{"formula": "Al2Ru", "sg": "I4/mmm", "case": "Cd-for-Ru substitution (Cd_Ru), 1 in 16", "xc": "r2SCAN", "computed E_gap (HOMO-LUMO) [eV]": 0.018}
{"formula": "CsNa3P4O12·4H2O", "sg": "Imm2", "xc": "r2SCAN", "remark": "signs depend on the cell's orientation", "r13 (electronic contribution) [pm/V]": -0.48, "r42 (electronic contribution) [pm/V]": 0.32, "r51 (electronic contribution) [pm/V]": -0.49, "r23 (electronic contribution) [pm/V]": 0.31, "r33 (electronic contribution) [pm/V]": -0.08}
{"formula": "film of NaCl (100) on Cu2HgSiTe4 (001)", "xc": "r2SCAN+rVV10 with HSE06 band edges", "valence band discontinuity ΔEv (positive if higher in NaCl) [eV]": -3.31, "conduction band discontinuity ΔEc (positive if higher in NaCl) [eV]": 2.68}
{"formula": "SbSiSe3", "sg": "R-3", "case": "holes", "xc": "HSE06 + SOC", "thermoelectric power at 900 K and a carrier density of 1e+18 cm⁻³ [μV/K]": 548, "thermoelectric power at 900 K and a carrier density of 1e+19 cm⁻³ [μV/K]": 417, "thermoelectric power at 900 K and a carrier density of 1e+20 cm⁻³ [μV/K]": 228, "thermoelectric power at 900 K and a carrier density of 1e+21 cm⁻³ [μV/K]": 88}
{"formula": "Tl3Lu5", "sg": "P63/mcm", "xc": "r2SCAN", "NN Lu–Tl separation [angstrom]": 3.06}
{"formula": "TiS3", "sg": "P21/m", "case": "electrons", "xc": "HSE06 + SOC", "maximum power factor divided by relaxation time at 300 K [×10¹⁰ W/(m K² s)]": 6.3, "maximum power factor divided by relaxation time at 600 K [×10¹⁰ W/(m K² s)]": 16, "maximum power factor divided by relaxation time at 900 K [×10¹⁰ W/(m K² s)]": 28}
{"formula": "ThCuKS3", "sg": "Cmcm", "xc": "r2SCAN", "crystal density [g/cm³]": 4.75, "decomposition energy (negative if stable) [meV per atom]": -28, "E_coh per atom [eV atom⁻¹]": 4.94}
{"formula": "Zn3P2S8", "sg": "P-4n2", "case": "Cu-for-Zn substitution (Cu_Zn), site 2a at 0 0 0, in the growth that favours it most", "xc": "r2SCAN with HSE06 band edges", "remark": "further charges may be stable", "formation energy with the Fermi level at midgap [eV]": -0.30}
{"formula": "CoZnI4", "sg": "I41/a", "xc": "r2SCAN+U+rVV10", "average net Bader charge per Zn atom [e]": 0.81, "average net Bader charge per Co atom [e]": 0.89, "average net Bader charge per I atom [e]": -0.43}
{"formula": "Al20Cr2La", "sg": "Fd-3m", "xc": "r2SCAN", "fractional change in magnetic moment per fractional change in volume": 3.25, "bulk modulus of elasticity [GPa]": 89.7}
{"formula": "Np2PaS6", "sg": "Immm", "xc": "r2SCAN", "average net Bader charge per Pa atom [e]": 2.37, "average net Bader charge per Np atom [e]": 2.02, "average net Bader charge per S atom [e]": -1.07}
{"formula": "Au7Mn5", "sg": "C2/m", "xc": "PBEsol+SOC", "electronic density of states near the Fermi level (within about 0.4 eV) [states/eV per atom]": 0.598, "maximum site-projected spin moment [μ_B]": 3.910, "maximum absolute local orbital moment [μ_B]": 0.035}
{"formula": "PtSnS4", "sg": "P-4m2", "xc": "HSE06", "computed lowest direct bandgap [eV]": 2.505}
{"formula": "Ti2CCl2/single-layer GaSe", "xc": "r2SCAN+rVV10 with HSE06 band edges", "remark": "this method failed a lab check: a barrier's change between two contacts, against spectra", "n-type Schottky barrier height [eV]": 1.35, "p-type Schottky barrier height [eV]": 1.64}
{"formula": "Os2MgO6(101) slab", "sg": "P42/mnm", "xc": "r2SCAN", "specific surface energy [J/m^2]": 1.6}
{"formula": "Au4CuSc5", "sg": "P4/mmm", "xc": "r2SCAN", "elastic tensor component C11 [GPa]": 152, "elastic tensor component C12 [GPa]": 89.3, "elastic tensor component C13 [GPa]": 92.6, "elastic tensor component C33 [GPa]": 152, "elastic tensor component C44 [GPa]": 55.0, "elastic tensor component C66 [GPa]": 54.5}